Calculated properties

orthorhombic CrSb₂ (chromium diantimonide) in Pnn2; PBE; total magnetic moment per formula unit: 0.00 μB
VMo3N4 in P63mc; PBE; total magnetic moment per formula unit: 0.00 μB
LaPt2Sn2 in P4/nmm; r2SCAN; total magnetic moment per formula unit: 0.00 μB
hexagonal Li₅BCH₂ in P6̄m2; r2SCAN; total magnetic moment per formula unit: 0.00 μB
tetragonal Fe₂Ge in I4/mmm; r2SCAN; total magnetic moment per formula unit: 5.27 μB
orthorhombic Cu₂GeSe₂S in Imm2; r2SCAN+rVV10; total magnetic moment per formula unit: 0.00 μB
Th3Bi2Te in P4/mmm; r2SCAN+rVV10; total magnetic moment per formula unit: 0.57 μB
tetragonal CrV₂Na₂O₇ in P4̄2₁m; r2SCAN (remark: another spin order may be lower); total magnetic moment per formula unit: 4.00 μB